* Mg3Sc4S8 [C2/m]: DFT-r2SCAN cell volume 563.1 Å³, number of atoms in the cell 30